Computed values

## Al2Ga2Ca2Sr [R-3m]
r2SCAN results
remark: metallic, and in good metals electrons carry most of the heat
Pugh's ductility index (B/G): 1.23
P-wave velocity VP: 4.49 km s⁻¹
shear sound velocity: 2.81 km s⁻¹
average sound speed v_avg: 3.09 km s⁻¹
TD: 311 K
lower limit of lattice thermal conductivity: 0.64 W/m-K

## MnNdSi2 [Cmcm]
r2SCAN results
average Bader volume of Nd: 19.5 Å^3
average Bader volume of Mn: 13.9 Å^3
average Bader volume of Si: 20.3 Å^3

## YNaGe2Br8 [P-1]
r2SCAN+rVV10 shifted to the HSE06 gap results
n(0): 2.10
ion-clamped dielectric constant: 4.41
n(589 nm): 2.20
long-wavelength refractive-index anisotropy: 0.095
birefringence at a wavelength of 589 nm: 0.137
Abbe number (νd): 14

## C5H11NO2 [Pnma]
r2SCAN + SOC results
spin-splitting energy ΔE (VB): 0.00 meV
valence-band spin-splitting coefficient α: 0.00 eV Å
conduction-band spin splitting: 0.00 meV
k-linear conduction-band spin-splitting coefficient: 0.00 eV Å

## Sn2RuHf6 [P-62m]
r2SCAN results
reflectance at a wavelength of 450 nm: 45 %
reflectance at a wavelength of 550 nm: 50 %
reflectance at a wavelength of 633 nm: 51 %
reflectance at a wavelength of 650 nm: 52 %

## AlCa4Ge3 [Pmm2]
r2SCAN results
DOS at EF: 0.23 per eV per atom

## Al4Sc5Y [P4/mmm]
r2SCAN results
DOS at EF: 0.61 per eV per atom

## Co2Ge3Te [P21/c]
r2SCAN results
crystallographic density Dx: 7.40 g/cm^3
decomposition energy ΔEd (compound minus competing phases): 101 meV/atom
cohesive energy of the solid: 3.90 eV/atom
Fermi-level density of states: 0.19 per eV per atom

## Sn3GaIn12 [P4/mmm], neutral In vacancy (V_In) (site 3 of 5), 32-atom cell, μi = μi(pure element)
r2SCAN results
remark: doubtful
energy of formation: 0.04 eV

## CuMg4O5 [C2/m]
r2SCAN results
average on-site IFC (Cu): 190 N/m
average on-site IFC (Mg): 187 N/m
average on-site IFC (O): 190 N/m

## Sn3Ni12V [P4/mmm]
r2SCAN results
heat of formation: -0.15 eV/atom

## ZnAl2Se4 [I-42m]
r2SCAN shifted to the HSE06 gap results
ordinary index no at 589 nm (E ⊥ c): 2.50
refractive index along the c axis at 589 nm: 2.52